Simulation summary

KTlPb2Cl6 (R3, No. 146) / r²SCAN+rVV10 / field gradient Vzz (K) 1.07 ×10²¹ V/m² / field gradient's asymmetry (K) 0.00 / quadrupole coupling size (K) 1.56 MHz / highest NQR line (K) 0.779 MHz / field gradient Vzz (Tl) 4.10 ×10²¹ V/m² / field gradient's asymmetry (Tl) 0.00
Ta12RhAuSb2 (Pmm2, No. 25), -0.8% biaxial strain parallel to (001) / PBEsol / volume 17.3 Å³ per atom
VNiRuGe (I-4m2, No. 119) / r2SCAN / volume 12.7 Å³ per atom
Rb2AgNbS4 (Fddd, No. 70), antisite Ag on the Nb sublattice (Ag_Nb) / r²SCAN+rVV10 with HSE06 band edges / transition level above valence band (-1/-2) 2.66 eV / transition level below conduction band (-1/-2) 0.47 eV
aluminum titanate (Al2TiO5) (Pnnm, No. 58) / HSE06 / calculated band gap 5.55 eV
InAlSe3 (Cmc21, No. 36) / r2SCAN / electronic permittivity by r2SCAN 6.98
Mg2CdSe3 (Cc) / r²SCAN+rVV10 / bulk over shear modulus 3.19 / longitudinal sound speed 4.22 km/s / transverse sound speed 1.98 km/s / mean sound speed 2.23 km/s / Debye temperature 222 K / minimum lattice thermal conductivity 0.51 W/(m K)
Bi16CrTi15O56 (P-1, No. 2) / r2SCAN / volume 12.8 Å³ per atom
TiPdSi (Pnma) / r2SCAN / shear modulus 94 GPa / Young's modulus 241 GPa
ZrFeIrAl (F-43m, No. 216), calculated at 600 K / r2SCAN / cubic forces at classical thermal displacements percent of harmonic 14 / four phonon percent of heat carrying phonons scattering 5 / tunnelling percent of conductivity 2
Li2Rh2US6 (C2/m) / r²SCAN shifted to the HSE06 gap / refractive index at long wavelengths 2.90 / electronic permittivity 8.42 / refractive index at 589 nm 3.34 / birefringence at long wavelengths 0.504 / birefringence at 589 nm 1.102 / onset of direct absorption at 1 per μm 1.85 eV
Zr9In4C6(0001) slab (R-3m, No. 166), slab: large / RPBE / adsorption energy of CO by RPBE -0.01 eV
Mn2CoSi (Pmmm) / r2SCAN / bulk modulus 131 GPa
BaPt2Cd4 (P42/mnm) / r2SCAN / states at the Fermi level per eV per atom of its element (Ba 5d) 0.43 / states at the Fermi level per eV per atom of its element (Pt 5d) 0.17 / states at the Fermi level per eV per atom of its element (Cd 4d) 0.006
ZrSeS (P3m1, No. 156) / r²SCAN+rVV10 / density 4.62 g/cm³ / energy above competing phases 0 meV/atom / cohesive energy 5.60 eV/atom
Zr2CoNi (P-1, No. 2) / r2SCAN / formation energy -0.33 eV per atom